Calculated properties

monoclinic silver manganese chromium selenide Ag3MnCr2Se6 (#12) by r2SCAN + spin-orbit coupling => magnetic anisotropy constant 0.19 MJ/m³, magnetic anisotropy energy 0.096 meV per magnetic atom, magnetic hardness parameter 1.01, bound on the energy product 47 kJ/m³, spin magnetisation 0.49 T
tetragonal W3MnIr4 intermetallic (#139) by r2SCAN + spin-orbit coupling => magnetic anisotropy constant 1.04 MJ/m³, magnetic anisotropy energy 0.75 meV per magnetic atom
tetragonal strontium manganese ruthenium arsenide SrMnRuAs2 (#119) by r2SCAN + spin-orbit coupling => magnetic anisotropy constant 0.29 MJ/m³
tetragonal Ni3Pd12Cu intermetallic (#123) by r2SCAN + spin-orbit coupling => magnetic anisotropy constant -0.044 MJ/m³, magnetic anisotropy energy -0.021 meV per magnetic atom, spin magnetisation 0.35 T
Ca4MnNb3N8 (R-3m) by r2SCAN + spin-orbit coupling => magnetic anisotropy constant 0.026 MJ/m³, magnetic anisotropy energy 0.031 meV per magnetic atom, magnetic anisotropy field 0.24 T, magnetic hardness parameter 0.66, bound on the energy product 15 kJ/m³, spin magnetisation 0.27 T
MnNi6As (P4/mmm) by r2SCAN + spin-orbit coupling => magnetic anisotropy constant -0.21 MJ/m³, magnetic anisotropy energy -0.017 meV per magnetic atom, spin magnetisation 0.91 T
Mn2Pd9Te (P4/mmm) by r2SCAN + spin-orbit coupling => magnetic anisotropy constant 0.50 MJ/m³, magnetic anisotropy energy 0.29 meV per magnetic atom, magnetic anisotropy field 1.9 T, magnetic hardness parameter 1.23, bound on the energy product 83 kJ/m³, spin magnetisation 0.65 T
tetragonal manganese zirconium selenide Mn2ZrSe4 (#91) by r2SCAN + spin-orbit coupling => magnetic anisotropy constant 0.027 MJ/m³, magnetic anisotropy energy 0.014 meV per magnetic atom
KMn2O4 (P-1) by r2SCAN + spin-orbit coupling => magnetic anisotropy constant 0.80 MJ/m³, magnetic anisotropy energy 0.23 meV per magnetic atom
orthorhombic Fe3Pd13 intermetallic (#38) by r2SCAN + spin-orbit coupling => magnetic anisotropy constant 0.12 MJ/m³, magnetic anisotropy energy 0.057 meV per magnetic atom, spin magnetisation 0.71 T
orthorhombic Hf6Co5Cu intermetallic (#71) by r2SCAN + spin-orbit coupling => magnetic anisotropy constant 0.14 MJ/m³, magnetic anisotropy energy 0.034 meV per magnetic atom, magnetic anisotropy field 1.4 T, magnetic hardness parameter 1.65, bound on the energy product 13 kJ/m³, spin magnetisation 0.26 T
orthorhombic barium manganese fluoride BaMnF4 (#36) by r2SCAN + spin-orbit coupling => magnetic anisotropy constant 0.0031 MJ/m³, magnetic anisotropy energy 0.0019 meV per magnetic atom
tetragonal Al2CuIr2CrZr2 (#115) by r2SCAN + spin-orbit coupling => magnetic anisotropy constant 1.19 MJ/m³, magnetic anisotropy energy 0.94 meV per magnetic atom, magnetic anisotropy field 11 T, magnetic hardness parameter 4.41, bound on the energy product 15 kJ/m³, spin magnetisation 0.28 T
monoclinic cesium chromium bromide CsCrBr3 (#15) by r2SCAN + spin-orbit coupling => magnetic anisotropy constant 0.19 MJ/m³, magnetic anisotropy energy 0.19 meV per magnetic atom
MnGeTeO6 (P-31c) by r2SCAN + spin-orbit coupling => magnetic anisotropy constant -0.17 MJ/m³, magnetic anisotropy energy -0.11 meV per magnetic atom
orthorhombic MnRh5 intermetallic (#38) by r2SCAN + spin-orbit coupling => magnetic anisotropy constant 0.72 MJ/m³, magnetic anisotropy energy 0.37 meV per magnetic atom